Calculations on amorphous As22Ga18S60 with r²SCAN+rVV10 (remark: a learned potential made the glass; this method failed its lab check; its conductivities tend to be low) yield a Allen-Feldman thermal conductivity (100 K) of 0.185 W/(m K), a Allen-Feldman thermal conductivity (150 K) of 0.208 W/(m K), a Allen-Feldman thermal conductivity (200 K) of 0.220 W/(m K), a Allen-Feldman thermal conductivity (250 K) of 0.226 W/(m K), a Allen-Feldman thermal conductivity (400 K) of 0.235 W/(m K) and a Allen-Feldman thermal conductivity (500 K) of 0.237 W/(m K).

Calculations on SiAlCaO$_{x}$ glass (Si:Al:Ca = 62:22:16) with r²SCAN+rVV10 (remark: a learned potential made the glass; this method failed its lab check; its conductivities tend to be low) yield a Allen-Feldman thermal conductivity (600 K) of 1.11 W/(m K).

With r²SCAN+rVV10, we obtain for amorphous As40Ge10Te50 (remark: a learned potential made the glass; this method failed its lab check; its conductivities tend to be low) a Allen-Feldman thermal conductivity (600 K) of 0.133 W/(m K).

With r²SCAN+rVV10, we obtain for amorphous Ta0.41Hf0.27Zr0.27Al0.05O2.18 (remark: a learned potential made the glass; this method failed its lab check; its conductivities tend to be low) a Allen-Feldman thermal conductivity (100 K) of 0.405 W/(m K), a Allen-Feldman thermal conductivity (150 K) of 0.563 W/(m K), a Allen-Feldman thermal conductivity (200 K) of 0.681 W/(m K), a Allen-Feldman thermal conductivity (250 K) of 0.768 W/(m K), a Allen-Feldman thermal conductivity (400 K) of 0.914 W/(m K) and a Allen-Feldman thermal conductivity (500 K) of 0.961 W/(m K).

With r²SCAN+rVV10, we obtain for Si$_{0.606}$C$_{0.394}$:H glass (6 at.% H, ρ = 2.329 g/cm³) (remark: a learned potential made the glass; this method failed its lab check; its conductivities tend to be low) a Allen-Feldman thermal conductivity (100 K) of 0.387 W/(m K), a Allen-Feldman thermal conductivity (150 K) of 0.578 W/(m K), a Allen-Feldman thermal conductivity (200 K) of 0.703 W/(m K), a Allen-Feldman thermal conductivity (250 K) of 0.786 W/(m K), a Allen-Feldman thermal conductivity (400 K) of 0.908 W/(m K) and a Allen-Feldman thermal conductivity (500 K) of 0.944 W/(m K).

Calculations on SiBCN glass (atomic ratio Si:B:C:N = 16:8:57:19, ρ = 2.788 g/cm³) with r²SCAN+rVV10 (remark: a learned potential made the glass; the alloy has partly unmixed; this method failed its lab check; its conductivities tend to be low) yield a Allen-Feldman thermal conductivity (600 K) of 2.18 W/(m K).

Calculations on amorphous Al52Hf48 oxide with r²SCAN+rVV10 (remark: a learned potential made the glass; this method failed its lab check; its conductivities tend to be low) yield a Allen-Feldman thermal conductivity (600 K) of 1.10 W/(m K).

Calculations on HfZrAlO$_{x}$ glass (Hf:Zr:Al = 41:39:20) with r²SCAN+rVV10 (remark: a learned potential made the glass; this method failed its lab check; its conductivities tend to be low) yield a Allen-Feldman thermal conductivity (600 K) of 1.09 W/(m K).

Calculations on Ge–Te–Se glass (27 at.% Ge, 38 at.% Te and 35 at.% Se) with r²SCAN+rVV10 (remark: a learned potential made the glass; this method failed its lab check; its conductivities tend to be low) yield a Allen-Feldman thermal conductivity (100 K) of 0.118 W/(m K), a Allen-Feldman thermal conductivity (150 K) of 0.123 W/(m K), a Allen-Feldman thermal conductivity (200 K) of 0.125 W/(m K), a Allen-Feldman thermal conductivity (250 K) of 0.126 W/(m K), a Allen-Feldman thermal conductivity (400 K) of 0.127 W/(m K) and a Allen-Feldman thermal conductivity (500 K) of 0.128 W/(m K).

Calculations on Ge–Si–Se glass (25 at.% Ge, 22 at.% Si and 53 at.% Se) with r²SCAN+rVV10 (remark: a learned potential made the glass; this method failed its lab check; its conductivities tend to be low) yield a Allen-Feldman thermal conductivity (600 K) of 0.189 W/(m K).

Calculations on Sb–Te–Se glass (40 at.% Sb, 28 at.% Te and 32 at.% Se) with r²SCAN+rVV10 (remark: a learned potential made the glass; this method failed its lab check; its conductivities tend to be low) yield a Allen-Feldman thermal conductivity (100 K) of 0.153 W/(m K), a Allen-Feldman thermal conductivity (150 K) of 0.161 W/(m K), a Allen-Feldman thermal conductivity (200 K) of 0.164 W/(m K), a Allen-Feldman thermal conductivity (250 K) of 0.166 W/(m K), a Allen-Feldman thermal conductivity (400 K) of 0.168 W/(m K) and a Allen-Feldman thermal conductivity (500 K) of 0.168 W/(m K).

With r²SCAN+rVV10, we obtain for Sb–Te–Se glass (24 at.% Sb, 44 at.% Te and 32 at.% Se) (remark: a learned potential made the glass; this method failed its lab check; its conductivities tend to be low) a Allen-Feldman thermal conductivity (100 K) of 0.142 W/(m K), a Allen-Feldman thermal conductivity (150 K) of 0.148 W/(m K), a Allen-Feldman thermal conductivity (200 K) of 0.151 W/(m K), a Allen-Feldman thermal conductivity (250 K) of 0.152 W/(m K), a Allen-Feldman thermal conductivity (400 K) of 0.153 W/(m K) and a Allen-Feldman thermal conductivity (500 K) of 0.154 W/(m K).